DFT results

r2SCAN run on orthorhombic Zn25Be2S26 (space group Imm2) finished: unit cell volume = 2063 Å³, number of atoms in the cell = 106
MACE-MPA-0 (machine-learned potential) run on monoclinic MgCdZnO3 (space group Cm) finished: unit cell volume = 330.3 Å³, number of formula units Z = 4
r2SCAN run on orthorhombic SrCu2Si (space group Cmcm) finished: unit cell volume = 304.5 Å³, number of atoms in the cell = 16
HSEsol run on orthorhombic CoCuPd8 (space group Cmmm) finished: unit cell volume (Z = 2) = 279.6 Å³